Computed values

Q: What does PET-OMAD-S (machine-learned potential) give for Pb$_2$SSe (P4/mmm)?
A: The unit cell volume is 108.5 Å³ and the number of formula units Z is 1.

Q: What does r2SCAN meta-GGA give for ScTl$_3$F$_6$ (C2/c)?
A: The cell volume V is 750.0 Å³, the number of formula units Z is 4 and the volume per atom is 18.75 Å³.

Task: estimate the r²SCAN+U result for IrGa$_2$Cu$_3$O$_6$ (C2/m).
Answer: conventional cell volume (24 atoms) 271.4 Å³

Q: What does WC give for CrNb$_3$ (P4/mmm)?
A: The unit cell volume (4 atoms) is 63.89 Å³.

Q: What does r2SCAN meta-GGA give for cubic niobium-three-tin?
A: The unit-cell volume (Z = 2) is 149.2 Å³ and the volume per atom is 18.65 Å³.

Task: estimate the rigid-ion Morse (force field) result for ordered Zn$_2$Sn$_{0.5}$Si$_{0.5}$O$_4$ (I$\bar{4}$).
Answer: unit cell volume 346.6 Å³ and number of atoms in the cell 28

Q: What does vdW-DF-cx give for ZnTmCsTe$_3$ (Cmcm)?
A: The cell volume is 823.7 Å³ and the number of formula units Z is 4.

Q: What does DFT (PBE) give for CsCl-type HgMn (Pm$\bar{3}$m)?
A: The unit cell volume is 36.23 Å³, the number of formula units Z is 1 and the volume per atom is 18.12 Å³.

Task: estimate the PET-OMat-S (machine-learned potential) result for AgGeN (P63mc).
Answer: unit cell volume (Z = 2) 88.61 Å³ and volume per atom 14.77 Å³

Task: estimate the DFT (PBEsol) result for Cs2Pt (P63/mmc) (remark: doubtful).
Answer: unit-cell volume 212.5 Å³ and number of formula units Z 2

Task: estimate the r2SCAN meta-GGA result for PtSr$_4$O$_6$ (R$\bar{3}$c).
Answer: volume of the conventional unit cell (hexagonal axes) 980.8 Å³, number of formula units Z 6 and volume per atom 14.86 Å³

Q: What does PET-OMAD-S (machine-learned potential) give for PdPtCo2O4 (C2/m)?
A: The cell volume (Z = 2) is 160.9 Å³.

Q: What does r2SCAN meta-GGA give for CoMnSmSiC (Amm2)?
A: The conventional cell volume is 279.0 Å³ and the number of atoms in the cell is 20.

Q: What does DFT (PBEsol) give for ZrCu2Si2 (Fmmm) (remark: doubtful: it relaxed to a cell whose proportions differ from the given one's by over 8%)?
A: The volume of the unit cell (20 atoms) is 280.8 Å³.

Task: estimate the DFT (PBEsol) result for GaInAl2N4 (Amm2).
Answer: volume of the conventional unit cell 189.8 Å³ and number of formula units Z 2

Task: estimate the SevenNet-0 (machine-learned potential) result for BiAg$_2$AsO$_6$ (C2).
Answer: unit cell volume (Z = 2) 292.8 Å³